{"formula": "SrCa2(CO3)3", "sg": "P31c", "xc": "the RPA on formation and cohesion (on r2SCAN's orbitals)", "cohesive energy by the RPA [eV per atom]": 5.62, "formation energy by the RPA [eV per atom]": -2.42}